ordered Mg0.5Hg0.5SiAs2 (I-4, No. 82) / GGA-PBEsol / unit cell volume (16 atoms) 376.1 Å³ / volume per atom 23.51 Å³